Formula & Symmetry & Functional & Result & expt. \\
\hline
GeHg$_{3}$O$_{4}$ & P1 & r2SCAN+rVV10 shifted to the HSE06 gap & refractive index in the long-wavelength limit 2.26; clamped-ion dielectric permittivity ε(∞) 5.10; index of refraction at 589 nm 2.39; Δn (long-wavelength limit) 0.424; optical anisotropy Δn (589 nm) 0.514; Abbe no. 11 & - \\
F$_{4}$LiO$_{2}$Tc & P$\bar{4}$2$_{1}$m & r2SCAN+rVV10 shifted to the HSE06 gap & refractive index in the long-wavelength limit 1.92; clamped-ion dielectric permittivity ε(∞) 3.68; index of refraction at 589 nm 1.98; Δn (long-wavelength limit) 0.029; optical anisotropy Δn (589 nm) 0.036; Abbe no. 20 & - \\
LiScVF6 & P42nm & r2SCAN+U shifted to the HSE06 gap & refractive index in the long-wavelength limit 1.52; clamped-ion dielectric permittivity ε(∞) 2.31; index of refraction at 589 nm 1.54; Δn (long-wavelength limit) 0.033; optical anisotropy Δn (589 nm) 0.036; Abbe no. 38 & - \\
GaLiO$_{8}$V$_{4}$ & I$\bar{4}$ & r2SCAN+U shifted to the HSE06 gap & refractive index in the long-wavelength limit 2.16; clamped-ion dielectric permittivity ε(∞) 4.65; index of refraction at 589 nm 2.29; Δn (long-wavelength limit) 0.124; optical anisotropy Δn (589 nm) 0.202; Abbe no. 7.6 & - \\
KMgVF6 & Imma & r2SCAN+U shifted to the HSE06 gap & refractive index in the long-wavelength limit 1.40; clamped-ion dielectric permittivity ε(∞) 1.97; index of refraction at 589 nm 1.41; Δn (long-wavelength limit) 0.024; optical anisotropy Δn (589 nm) 0.025; Abbe no. 77 & - \\
Rb3Tb2DyTe6 & C2/m & r2SCAN+rVV10 shifted to the HSE06 gap & refractive index in the long-wavelength limit 2.47; clamped-ion dielectric permittivity ε(∞) 6.10; index of refraction at 589 nm 2.76; Δn (long-wavelength limit) 0.153; optical anisotropy Δn (589 nm) 0.274; E$_{onset}$ (direct absorption, α = 1/μm) 2.88 eV & - \\
SrNbO2N & P4mm & r2SCAN shifted to the HSE06 gap & refractive index in the long-wavelength limit 2.19; clamped-ion dielectric permittivity ε(∞) 4.82; index of refraction at 589 nm 2.26; Δn (long-wavelength limit) 0.253; optical anisotropy Δn (589 nm) 0.276; Abbe no. 26 & - \\
magnesium gallate & R3m & r2SCAN shifted to the HSE06 gap & refractive index in the long-wavelength limit 1.82; clamped-ion dielectric permittivity ε(∞) 3.32; index of refraction at 589 nm 1.85; Δn (long-wavelength limit) 0.016; optical anisotropy Δn (589 nm) 0.016; Abbe no. 45 & MgGa2O4 (spinel, Fd-3m): refractive index = 1.88 (single crystal, at 600 nm, ellipsometry) \\
C$_{14}$H$_{16}$O$_{4}$S & P$\bar{1}$ & r2SCAN+rVV10 shifted to the HSE06 gap & refractive index in the long-wavelength limit 1.74; clamped-ion dielectric permittivity ε(∞) 3.04; index of refraction at 589 nm 1.78; Δn (long-wavelength limit) 0.243; optical anisotropy Δn (589 nm) 0.281; Abbe no. 27 & - \\
Cs$_{2}$F$_{6}$Tc & P$\bar{3}$m1 & r2SCAN shifted to the HSE06 gap & refractive index in the long-wavelength limit 1.57; clamped-ion dielectric permittivity ε(∞) 2.46; index of refraction at 589 nm 1.58; Δn (long-wavelength limit) 0.019; optical anisotropy Δn (589 nm) 0.020; Abbe no. 64 & - \\
AlNa$_{3}$Te$_{3}$ & P2$_{1}$/c & r2SCAN+rVV10 shifted to the HSE06 gap & refractive index in the long-wavelength limit 2.27; clamped-ion dielectric permittivity ε(∞) 5.17; index of refraction at 589 nm 2.43; Δn (long-wavelength limit) 0.033; optical anisotropy Δn (589 nm) 0.045; Abbe no. 11 & - \\
HgCr2O4 & Fd-3m & r2SCAN+U shifted to the HSE06 gap & refractive index in the long-wavelength limit 2.27; clamped-ion dielectric permittivity ε(∞) 5.17; index of refraction at 589 nm 2.39; E$_{onset}$ (direct absorption, α = 1/μm) 3.11 eV; theoretical offset of the absorption onset above the band gap 0.69 eV; E$_{onset}$ (direct absorption, α = 10/μm) 3.39 eV & - \\
C$_{6}$H$_{10}$N$_{2}$S$_{2}$ & C2/c & r2SCAN+rVV10 shifted to the HSE06 gap & refractive index in the long-wavelength limit 1.88; clamped-ion dielectric permittivity ε(∞) 3.54; index of refraction at 589 nm 1.97; Δn (long-wavelength limit) 0.394; optical anisotropy Δn (589 nm) 0.510; Abbe no. 9.7 & - \\
Ga$_{2}$Se$_{4}$Sn & Cccm & r2SCAN+rVV10 shifted to the HSE06 gap & refractive index in the long-wavelength limit 3.04; clamped-ion dielectric permittivity ε(∞) 9.26; index of refraction at 589 nm 3.63; Δn (long-wavelength limit) 0.046; optical anisotropy Δn (589 nm) 0.495; E$_{onset}$ (direct absorption, α = 1/μm) 2.13 eV & - \\
InSSb & Cm & r2SCAN+rVV10 shifted to the HSE06 gap & refractive index in the long-wavelength limit 3.22; clamped-ion dielectric permittivity ε(∞) 10.4; index of refraction at 589 nm 3.97; Δn (long-wavelength limit) 0.282; optical anisotropy Δn (589 nm) 0.629; E$_{onset}$ (direct absorption, α = 1/μm) 1.65 eV & - \\
Br$_{3}$H$_{2}$Tl & C2/c & r2SCAN+rVV10 shifted to the HSE06 gap & refractive index in the long-wavelength limit 2.02; clamped-ion dielectric permittivity ε(∞) 4.10; index of refraction at 589 nm 2.09; Δn (long-wavelength limit) 0.266; optical anisotropy Δn (589 nm) 0.294; Abbe no. 21 & - \\
CsK$_{2}$NpO$_{5}$ & Immm & r2SCAN shifted to the HSE06 gap & refractive index in the long-wavelength limit 1.86; clamped-ion dielectric permittivity ε(∞) 3.45; index of refraction at 589 nm 1.91; Δn (long-wavelength limit) 0.034; optical anisotropy Δn (589 nm) 0.012; Abbe no. 20 & - \\
Mg4SiTe6 & Cc & r2SCAN+rVV10 shifted to the HSE06 gap & refractive index in the long-wavelength limit 2.56; clamped-ion dielectric permittivity ε(∞) 6.54; index of refraction at 589 nm 2.81; Δn (long-wavelength limit) 0.027; optical anisotropy Δn (589 nm) 0.050; E$_{onset}$ (direct absorption, α = 1/μm) 2.22 eV & - \\
lead perrhenate & P31m & r2SCAN shifted to the HSE06 gap & refractive index in the long-wavelength limit 2.06; clamped-ion dielectric permittivity ε(∞) 4.26; index of refraction at 589 nm 2.12; Δn (long-wavelength limit) 0.036; optical anisotropy Δn (589 nm) 0.042; Abbe no. 26 & - \\
Cs5H3I2 & C2/m & r2SCAN+rVV10 shifted to the HSE06 gap & refractive index in the long-wavelength limit 1.69; clamped-ion dielectric permittivity ε(∞) 2.86; index of refraction at 589 nm 1.73; Δn (long-wavelength limit) 0.008; optical anisotropy Δn (589 nm) 0.009; Abbe no. 22 & - \\
C$_{7}$H$_{10}$F$_{6}$O$_{3}$ & P2$_{1}$ & r2SCAN+rVV10 shifted to the HSE06 gap & refractive index in the long-wavelength limit 1.48; clamped-ion dielectric permittivity ε(∞) 2.18; index of refraction at 589 nm 1.49; Δn (long-wavelength limit) 0.007; optical anisotropy Δn (589 nm) 0.007; Abbe no. 94 & - \\
K3Mn2SnCl9 & P-3m1 & r2SCAN+U+rVV10 shifted to the HSE06 gap & refractive index in the long-wavelength limit 1.82; clamped-ion dielectric permittivity ε(∞) 3.31; index of refraction at 589 nm 1.87; Δn (long-wavelength limit) 0.028; optical anisotropy Δn (589 nm) 0.029; Abbe no. 20 & - \\
BaTe2 & Pnma & r2SCAN+rVV10 shifted to the HSE06 gap & refractive index in the long-wavelength limit 3.98; clamped-ion dielectric permittivity ε(∞) 15.8; index of refraction at 589 nm 3.44; Δn (long-wavelength limit) 1.537; optical anisotropy Δn (589 nm) 1.304; E$_{onset}$ (direct absorption, α = 1/μm) 1.09 eV & - \\
LaO$_{12}$Ti$_{6}$ & Cm & r2SCAN+U shifted to the HSE06 gap & refractive index in the long-wavelength limit 2.71; clamped-ion dielectric permittivity ε(∞) 7.35; index of refraction at 589 nm 1.82; Δn (long-wavelength limit) 0.512; optical anisotropy Δn (589 nm) 0.579; E$_{onset}$ (direct absorption, α = 1/μm) 1.23 eV & - \\
Ho$_{3}$Li$_{4}$TbTe$_{8}$ & R$\bar{3}$m & r2SCAN+rVV10 shifted to the HSE06 gap & refractive index in the long-wavelength limit 2.77; clamped-ion dielectric permittivity ε(∞) 7.69; index of refraction at 589 nm 3.16; Δn (long-wavelength limit) 0.136; optical anisotropy Δn (589 nm) 0.270; E$_{onset}$ (direct absorption, α = 1/μm) 2.80 eV & - \\
CsF$_{3}$Pu & C2/m & r2SCAN shifted to the HSE06 gap & refractive index in the long-wavelength limit 2.26; clamped-ion dielectric permittivity ε(∞) 5.10; index of refraction at 589 nm 1.41; Δn (long-wavelength limit) 1.019; optical anisotropy Δn (589 nm) 0.428; E$_{onset}$ (direct absorption, α = 1/μm) 0.87 eV & - \\
Ca$_{3}$I$_{8}$Na$_{2}$ & C2/m & r2SCAN+rVV10 shifted to the HSE06 gap & refractive index in the long-wavelength limit 1.88; clamped-ion dielectric permittivity ε(∞) 3.54; index of refraction at 589 nm 1.93; Δn (long-wavelength limit) 0.008; optical anisotropy Δn (589 nm) 0.008; Abbe no. 25 & - \\
RbLiPr2S4 & Cmcm & r2SCAN+rVV10 shifted to the HSE06 gap & refractive index in the long-wavelength limit 2.24; clamped-ion dielectric permittivity ε(∞) 5.03; index of refraction at 589 nm 2.37; Δn (long-wavelength limit) 0.052; optical anisotropy Δn (589 nm) 0.071; E$_{onset}$ (direct absorption, α = 1/μm) 3.04 eV & - \\
AuBaLaS$_{2}$Te & Cmcm & r2SCAN+rVV10 shifted to the HSE06 gap & refractive index in the long-wavelength limit 2.61; clamped-ion dielectric permittivity ε(∞) 6.81; index of refraction at 589 nm 2.88; Δn (long-wavelength limit) 0.080; optical anisotropy Δn (589 nm) 0.135; E$_{onset}$ (direct absorption, α = 1/μm) 2.36 eV & - \\
RbDyMo2O8 & P-3m1 & r2SCAN shifted to the HSE06 gap & refractive index in the long-wavelength limit 1.78; clamped-ion dielectric permittivity ε(∞) 3.17; index of refraction at 589 nm 1.82; Δn (long-wavelength limit) 0.041; optical anisotropy Δn (589 nm) 0.043; Abbe no. 31 & - \\
ClIPdSe & P$\bar{1}$ & r2SCAN+rVV10 shifted to the HSE06 gap & refractive index in the long-wavelength limit 2.99; clamped-ion dielectric permittivity ε(∞) 8.95; index of refraction at 589 nm 4.42; Δn (long-wavelength limit) 0.642; optical anisotropy Δn (589 nm) 1.180; E$_{onset}$ (direct absorption, α = 1/μm) 1.86 eV & - \\
Cl$_{6}$KNpV & P$\bar{3}$1c & r2SCAN+U+rVV10 shifted to the HSE06 gap & refractive index in the long-wavelength limit 1.69; clamped-ion dielectric permittivity ε(∞) 2.85; index of refraction at 589 nm 1.71; Δn (long-wavelength limit) 0.053; optical anisotropy Δn (589 nm) 0.061; Abbe no. 40 & - \\